We ran GGA-PBEsol on Ta2S3 (space group P21/m) and found that its cell volume is 170.7 Å³ and its number of atoms in the cell is 10.
When ZrOS (space group P213) is calculated with SevenNet-0+D3(BJ) (machine-learned potential), the cell volume is 187.2 Å³ and the number of formula units Z is 4.
We ran HSEsol on Au2Ag2Ga (space group C2/c) and found that its cell volume (Z = 4) is 331.6 Å³.
We ran MACE-MPA-0 (machine-learned potential) on Ge3Si (space group Pmma) and found that its cell volume is 179.7 Å³ and its number of formula units Z is 2.
When PbTaCSn (space group P3m1) is calculated with GGA-PBEsol, the cell volume is 166.2 Å³ and the number of formula units Z is 2.
We ran GGA-PBEsol on rock-salt ZrN (space group Fm-3m) and found that its cell volume (8 atoms) is 94.43 Å³.
We ran r²SCAN on V6Mo5Cr (space group Cmmm) and found that its cell volume (Z = 2) is 337.9 Å³.
When CsAg3Hg2SnAs4Se12 (space group P-42c) is calculated with r2SCAN+rVV10, the cell volume (Z = 2) is 1430 Å³.